At the r²SCAN+rVV10 level, a-ZrO₂-La₂O₃-SiO₂-HfO₂ (22.5 mol% SiO₂, 15.7 mol% HfO₂ and 12.4 mol% La₂O₃, balance ZrO₂) (remark: a learned potential made the glass; this method failed its lab check; its conductivities tend to be low) shows a Allen-Feldman thermal conductivity at 300 K of 0.778 W/(m K) and a thermal diffusivity at 300 K of 0.339 mm²/s.